PBEsol, for the best-conducting or the mean polarisation run on B1 TeY, wavelength: 633, thickness: 10 (remark: above a zero of ε1 at 2.12 eV that is too damped to count) finished: energy of the lowest plasmon for the best-conducting or the mean polarisation = 13.13 eV
r2SCAN, for the best-conducting or the mean polarisation run on Ba2O6WZr [Fm-3m, cubic] finished: energy of the lowest plasmon for the best-conducting or the mean polarisation = 0.83 eV
r2SCAN, for the best-conducting or the mean polarisation run on Cu32GaGe3Li16Si12 [Im-3m, cubic] finished: energy of the lowest plasmon for the best-conducting or the mean polarisation = 2.15 eV
r2SCAN, for the best-conducting or the mean polarisation run on NbO3V2 [P4/mmm, tetragonal] (remark: above a zero of ε1 at 1.28 eV that is too damped to count) finished: energy of the lowest plasmon for the best-conducting or the mean polarisation = 13.78 eV
r2SCAN, for the best-conducting or the mean polarisation run on CMg2O2V [I4/mmm, tetragonal] (remark: above a zero of ε1 at 1.63 eV that is too damped to count) finished: energy of the lowest plasmon for the best-conducting or the mean polarisation = 22.26 eV
r2SCAN, for the best-conducting or the mean polarisation run on AlGeSc [Cmcm, orthorhombic] (remark: above a zero of ε1 at 0.76 eV that is too damped to count) finished: energy of the lowest plasmon for the best-conducting or the mean polarisation = 16.18 eV
r2SCAN, for the best-conducting or the mean polarisation run on NSiTi2 [P63/mmc, hexagonal] (remark: above a zero of ε1 at 1.80 eV that is too damped to count) finished: energy of the lowest plasmon for the best-conducting or the mean polarisation = 16.32 eV
r2SCAN, for the best-conducting or the mean polarisation run on Hf2LuMgN4 [I-4m2, tetragonal] finished: energy of the lowest plasmon for the best-conducting or the mean polarisation = 1.95 eV